MACE-MPA-0 (machine-learned potential) gives InSc3O6 in R-3 a conventional cell volume (hexagonal axes) of 738.9 Å³ and a number of formula units Z of 6.

r²SCAN predicts that MnCo2Ga3 in P4/mmm has a cell volume V (Z = 1) of 74.01 Å³.

rigid-ion Morse (force field) predicts that beta-quartz germanium(IV) oxide in P6₂22 has a conventional cell volume (Z = 3) of 153.8 Å³.

r2SCAN+SOC gives K₂Na₂SSe in P4mm a unit cell volume of 163.8 Å³, a number of formula units Z of 1 and a volume per atom of 27.30 Å³.

r²SCAN gives Y₃Au₃Sb₄ in I-43d a unit cell volume of 972.4 Å³ and a number of atoms in the cell of 40.

PBEsol gives NiCuAl₂ in P4/mmm a cell volume of 49.06 Å³ and a number of formula units Z of 1.

r2SCAN+D3(BJ)-ATM predicts that argon in R-3m has a cell volume V (hexagonal axes) of 336.1 Å³, a number of atoms in the cell of 9 and a volume per atom of 37.34 Å³.

HSE06 gives ordered Cd₀.₂₅Hg₀.₅Mg₀.₂₅S in Cm a conventional cell volume of 399.6 Å³ and a number of atoms in the cell of 16.

PBE predicts that HfSnS4 in I-4m2 has a unit cell volume of 313.1 Å³ and a number of formula units Z of 2.

HSE06 gives LiSr₂AlBi₂H₂ in P-4m2 a volume of the conventional unit cell (8 atoms) of 180.6 Å³.

LDA gives AlB₇N₈ in Imm2 a conventional cell volume of 301.9 Å³ and a number of formula units Z of 2.

r²SCAN predicts that TiRh₂Be in Fm-3m has a conventional cell volume (Z = 4) of 203.4 Å³.